Simulation summary

## Ta₅Al₂Sn (Fmmm)
r²SCAN results
absorptive part ε_2 of the interband dielectric function averaged from 800 to 2500 nm: 33

## TaSe2S (Cmcm)
r2SCAN+rVV10 results
absorptive part ε_2 of the interband dielectric function averaged from 800 to 2500 nm: 10

## Ba₂CaSn₆ (P3̄m1)
r²SCAN results
absorptive part ε_2 of the interband dielectric function averaged from 800 to 2500 nm: 27

## NaLi₅Sn₄ (R3m)
r²SCAN results
absorptive part ε_2 of the interband dielectric function averaged from 800 to 2500 nm: 25

## Fe₆RhPt (P4/mmm)
r²SCAN results
absorptive part ε_2 of the interband dielectric function averaged from 800 to 2500 nm: 39

## La₃Ir₄P₄ (Immm)
r²SCAN results
absorptive part ε_2 of the interband dielectric function averaged from 800 to 2500 nm: 19

## Pd₂Cu₂Au (C2/m)
r²SCAN results
absorptive part ε_2 of the interband dielectric function averaged from 800 to 2500 nm: 34

## ScVRh₄Ga₂ (P4/mmm)
r²SCAN results
absorptive part ε_2 of the interband dielectric function averaged from 800 to 2500 nm: 29

## HfPdSb (Pnma)
r²SCAN results
absorptive part ε_2 of the interband dielectric function averaged from 800 to 2500 nm: 26

## In₂Ta₃S₆ (R32)
r²SCAN results
absorptive part ε_2 of the interband dielectric function averaged from 800 to 2500 nm: 1.8

## La2IrSi3 (Fmmm)
r²SCAN results
absorptive part ε_2 of the interband dielectric function averaged from 800 to 2500 nm: 24

## Cr2CoB2 (P4/mbm)
r²SCAN results
absorptive part ε_2 of the interband dielectric function averaged from 800 to 2500 nm: 36